Calculated properties

When In2SiS (space group R-3m) is calculated with HSE06, the cell volume per atom is 21.8 Å³ per atom.

When rhombohedral GaMn8Ti7 (space group R3m, rhombohedral) is calculated with r²SCAN, the ρ is 5.92 g/cm³, the cohesive energy of the solid is 3.99 eV atom⁻¹ and the Fermi-level density of states is 1.06 per eV per atom.

We ran r²SCAN on orthorhombic PdMgCsF5 (space group Imma, orthorhombic) and found that its cell volume per atom is 16.1 Å³ per atom.

We ran PBE0 on the F_O–In_Sn center in cassiterite (stannic oxide) and found that its association energy for (F_O–In_Sn)^{•} formed from F_O^{•} + In_Sn^{×} (energy cost of separating the pair) is 0.44 eV and its association energy for (F_O–In_Sn)^{×} formed from F_O^{•} + In_Sn′ (energy cost of separating the pair) is 0.72 eV.

When a Mn_Ta center (6-fold site) in monoclinic Ta4Zr2C5Si (space group Pm, monoclinic) (sublattice concentration 1/8) is calculated with PBEsol, the ΔE_sub is 3.09 eV.

When the 119Sn Mössbauer spectrum of Sn(SO3)2 (space group P21/c) is calculated with r²SCAN, the δ(Sn) relative to CaSnO3 or SnO2 is -0.05 mm/s, the Sn Mössbauer ΔE_Q is -0.24 mm/s, the electric field gradient (EFG) V_zz at tin nuclei is 2.60 ×10²¹ V/m² and the asymmetry parameter η of the Sn EFG tensor is 0.84.

When Ag2GaAlO4 (space group P-3m1) is calculated with HSE06, the theoretical minimum direct energy gap is 3.79 eV and the theoretical fundamental gap including spin–orbit effects is 2.42 eV.

We ran r2SCAN+U+rVV10 on NiTc2O8 (space group C2/m) and found that its m_e* (6° from [001]) is 1.8 m_e, its CB effective mass m_e* at 6° from the a* direction is 12 m_e and its electron effective mass along b is 33 m_e.